According to HSEsol, ZnSc2O4 spinel has a unit cell volume (56 atoms) of 650.2 Å³.

According to r2SCAN, Ca4P2HBr [R-3m] has a unit cell volume (hexagonal axes) of 589.5 Å³ and a number of atoms in the cell of 24.

At the HISS level, InRuIrSn [Imm2] shows a conventional cell volume (8 atoms) of 129.8 Å³.

According to r2SCAN, DyHoO2Te [P21/m] has a unit cell volume (10 atoms) of 200.6 Å³ and a volume per atom of 20.06 Å³.

According to PBEsol, BaCaSb [P4/nmm] has a volume of the conventional unit cell of 213.7 Å³ and a number of atoms in the cell of 6.

At the r²SCAN+D3(BJ) level, Hf2TiS4Se2 [C2/m] shows a unit cell volume (18 atoms) of 399.4 Å³.

At the r2SCAN level, Ti3BiTe [P4/nmm] shows a unit cell volume of 232.7 Å³ and a number of formula units Z of 2.

At the PBEsol level, CaFe2PAs [I4mm] shows a volume of the conventional unit cell of 149.3 Å³ and a number of atoms in the cell of 10.

At the r²SCAN+rVV10 level, GeNF [Iba2] shows a volume of the conventional unit cell of 333.8 Å³ and a number of atoms in the cell of 24.

At the rev-vdW-DF2 level, ZrTiTe2Se2 [P2/m] shows a volume of the conventional unit cell of 312.3 Å³ and a number of formula units Z of 2.

At the PET-OMat-S (machine-learned potential) level, LiZnSc4Ni2 [P4/mmm] shows a unit-cell volume of 141.0 Å³ and a number of formula units Z of 1.

At the r2SCAN level, ScBeC2 [P4/nmm] shows a cell volume V (Z = 2) of 75.20 Å³.